According to DFT (r2SCAN), LaPd7Zn5 (Imm2) has a number of 3d electrons per zinc atom in filled states of 10 and an EF-referenced center of mass of the occupied Zn 3d partial DOS of -7.45 eV.

According to r2SCAN+rVV10, monoclinic K3As2Te4 (No. 15) has a number of 5s electrons per tellurium atom in filled states of 1.8, an EF-referenced center of mass of the occupied Te 5s partial DOS of -10.40 eV, a number of 5p electrons per tellurium atom in filled states of 4.6 and an EF-referenced center of mass of the occupied Te 5p partial DOS of -1.77 eV.

At the r2SCAN+rVV10 level, Na4Sr2GeP4 (Cc) shows a number of 4s electrons per germanium atom in filled states of 1.3, a Ge 4s-band center vs. VBM (occupied states) of -9.38 eV, a number of 4p electrons per germanium atom in filled states of 2.6, a number of 3p electrons per phosphorus atom in filled states of 4.5 and a P 3p-band center vs. VBM (occupied states) of -1.38 eV.

According to DFT (r2SCAN), rhombohedral CaBi2ScO6 (No. 146) has a number of 6s electrons per bismuth atom in filled states of 1.6, a Bi 6s-band center vs. VBM (occupied states) of -8.72 eV, a number of 6p electrons per bismuth atom in filled states of 1.3, a Bi 6p-band center vs. VBM (occupied states) of -4.23 eV, a number of 3d electrons per scandium atom in filled states of 1.2 and a Sc 3d-band center vs. VBM (occupied states) of -3.17 eV.

According to DFT (r2SCAN), monoclinic Pd8SbAs2 (No. 12) has a number of 4s electrons per arsenic atom in filled states of 1.6, an EF-referenced center of mass of the occupied As 4s partial DOS of -12.44 eV, a number of 4p electrons per arsenic atom in filled states of 3.4 and an EF-referenced center of mass of the occupied As 4p partial DOS of -5.10 eV.

According to DFT (r2SCAN), Mn2NiSb6 (P-31m) has a number of 3d electrons per manganese atom in filled states of 5.6, an EF-referenced center of mass of the occupied Mn 3d partial DOS of -3.00 eV, a number of 3d electrons per nickel atom in filled states of 8.9, an EF-referenced center of mass of the occupied Ni 3d partial DOS of -2.21 eV, a number of 5s electrons per antimony atom in filled states of 1.8 and an EF-referenced center of mass of the occupied Sb 5s partial DOS of -9.33 eV.

At the DFT (r2SCAN) level, monoclinic Ca2AgAl6 (No. 12) shows a number of 4d electrons per silver atom in filled states of 9.7, an EF-referenced center of mass of the occupied Ag 4d partial DOS of -5.78 eV, a number of 3p electrons per aluminum atom in filled states of 2.4 and an EF-referenced center of mass of the occupied Al 3p partial DOS of -3.20 eV.

According to DFT (r2SCAN), tetragonal CaNi4B4 (No. 86) has a number of 3d electrons per nickel atom in filled states of 8.7, an EF-referenced center of mass of the occupied Ni 3d partial DOS of -2.85 eV, a number of 2p electrons per boron atom in filled states of 2.8 and an EF-referenced center of mass of the occupied B 2p partial DOS of -4.51 eV.

At the DFT (r2SCAN) level, tetragonal Ta5W4Cu (No. 123) shows a number of 5d electrons per tantalum atom in filled states of 4.0, an EF-referenced center of mass of the occupied Ta 5d partial DOS of -2.25 eV, a number of 5d electrons per tungsten atom in filled states of 5.0, an EF-referenced center of mass of the occupied W 5d partial DOS of -2.13 eV, a number of 3d electrons per copper atom in filled states of 9.6 and an EF-referenced center of mass of the occupied Cu 3d partial DOS of -3.48 eV.

According to DFT (r2SCAN), MnCoPdGa (F-43m) has a number of 4s electrons per gallium atom in filled states of 1.2, an EF-referenced center of mass of the occupied Ga 4s partial DOS of -7.33 eV, a number of 4p electrons per gallium atom in filled states of 2.7 and an EF-referenced center of mass of the occupied Ga 4p partial DOS of -3.63 eV.

According to r2SCAN+U, orthorhombic MnAsO4 (No. 65) has a number of 2p electrons per oxygen atom in filled states of 5.0 and an O 2p-band center vs. VBM (occupied states) of -3.47 eV.

At the DFT (r2SCAN) level, trigonal ScRh3Zn2 (No. 164) shows a number of 3d electrons per scandium atom in filled states of 1.9, an EF-referenced center of mass of the occupied Sc 3d partial DOS of -2.62 eV, a number of 4d electrons per rhodium atom in filled states of 8.6, an EF-referenced center of mass of the occupied Rh 4d partial DOS of -2.18 eV, a number of 3d electrons per zinc atom in filled states of 10 and an EF-referenced center of mass of the occupied Zn 3d partial DOS of -6.82 eV.

According to DFT (r2SCAN), monoclinic La3Ir2Al4 (No. 12) has a number of 3p electrons per aluminum atom in filled states of 2.0 and an EF-referenced center of mass of the occupied Al 3p partial DOS of -2.45 eV.

According to DFT (r2SCAN), orthorhombic CsAgF2 (No. 63) has a number of 5p electrons per cesium atom in filled states of 5.9, a Cs 5p-band center vs. VBM (occupied states) of -7.21 eV, a number of 4d electrons per silver atom in filled states of 9.9, an Ag 4d-band center vs. VBM (occupied states) of -1.41 eV, a number of 2p electrons per fluorine atom in filled states of 5.8 and a F 2p-band center vs. VBM (occupied states) of -3.17 eV.

According to DFT (r2SCAN), monoclinic AgGa11Sn (No. 12) has a number of 5s electrons per tin atom in filled states of 1.5, an EF-referenced center of mass of the occupied Sn 5s partial DOS of -6.52 eV, a number of 5p electrons per tin atom in filled states of 2.2 and an EF-referenced center of mass of the occupied Sn 5p partial DOS of -3.10 eV.

At the DFT (r2SCAN) level, orthorhombic Ce2Ru2Al (No. 64) shows a number of 3p electrons per aluminum atom in filled states of 1.9 and an EF-referenced center of mass of the occupied Al 3p partial DOS of -2.61 eV.

According to r2SCAN+rVV10, monoclinic SrEuI4 (No. 10) has a number of 5d electrons per europium atom in filled states of 1.3, a number of 4f electrons per europium atom in filled states of 7.0, a Eu 4f-band center vs. VBM (occupied states) of -0.08 eV, a number of 5p electrons per iodine atom in filled states of 5.5 and an I 5p-band center vs. VBM (occupied states) of -3.73 eV.

According to DFT (r2SCAN), orthorhombic Zr2Ru5Si3 (No. 36) has a number of 4d electrons per zirconium atom in filled states of 3.0, an EF-referenced center of mass of the occupied Zr 4d partial DOS of -2.55 eV, a number of 4d electrons per ruthenium atom in filled states of 7.4, an EF-referenced center of mass of the occupied Ru 4d partial DOS of -2.59 eV, a number of 3p electrons per silicon atom in filled states of 2.7 and an EF-referenced center of mass of the occupied Si 3p partial DOS of -3.95 eV.

According to DFT (r2SCAN), Rb2NaHgF6 (I4/mmm) has a number of 4p electrons per rubidium atom in filled states of 6.0, a Rb 4p-band center vs. VBM (occupied states) of -8.14 eV, a number of 5d electrons per mercury atom in filled states of 9.5, a Hg 5d-band center vs. VBM (occupied states) of -5.26 eV, a number of 2p electrons per fluorine atom in filled states of 5.7 and a F 2p-band center vs. VBM (occupied states) of -2.25 eV.

According to DFT (r2SCAN), CaAu2Sn (Fm-3m) has a number of 5d electrons per gold atom in filled states of 9.8, an EF-referenced center of mass of the occupied Au 5d partial DOS of -4.59 eV, a number of 5s electrons per tin atom in filled states of 1.7, an EF-referenced center of mass of the occupied Sn 5s partial DOS of -7.22 eV, a number of 5p electrons per tin atom in filled states of 3.2 and an EF-referenced center of mass of the occupied Sn 5p partial DOS of -3.17 eV.

At the DFT (r2SCAN) level, rhombohedral EuCu4As2 (No. 166) shows a number of 5d electrons per europium atom in filled states of 1.9, a number of 4f electrons per europium atom in filled states of 6.8, an EF-referenced center of mass of the occupied Eu 4f partial DOS of -0.35 eV, a number of 3d electrons per copper atom in filled states of 9.8, an EF-referenced center of mass of the occupied Cu 3d partial DOS of -3.21 eV and a number of 4s electrons per arsenic atom in filled states of 1.5.

According to r2SCAN+U, rhombohedral Rb2PuTa3O12 (No. 166) has a number of 4p electrons per rubidium atom in filled states of 6.0, a Rb 4p-band center vs. VBM (occupied states) of -9.18 eV, a number of 6d electrons per plutonium atom in filled states of 1.6, a Pu 6d-band center vs. VBM (occupied states) of -3.71 eV, a number of 5f electrons per plutonium atom in filled states of 4.7 and a Pu 5f-band center vs. VBM (occupied states) of -2.27 eV.

At the DFT (r2SCAN) level, monoclinic Hf8C2N3 (No. 12) shows a number of 5d electrons per hafnium atom in filled states of 2.7, an EF-referenced center of mass of the occupied Hf 5d partial DOS of -2.71 eV, a number of 2p electrons per carbon atom in filled states of 3.3, an EF-referenced center of mass of the occupied C 2p partial DOS of -3.47 eV, a number of 2p electrons per nitrogen atom in filled states of 4.1 and an EF-referenced center of mass of the occupied N 2p partial DOS of -5.23 eV.

According to r2SCAN+U, monoclinic SrLa3NiCoO8 (No. 6) has a number of 5d electrons per lanthanum atom in filled states of 1.2, a La 5d-band center vs. VBM (occupied states) of -2.98 eV, a number of 4f electrons per lanthanum atom in filled states of 0.2, a La 4f-band center vs. VBM (occupied states) of -2.13 eV, a number of 3d electrons per nickel atom in filled states of 8.1 and a Ni 3d-band center vs. VBM (occupied states) of -3.20 eV.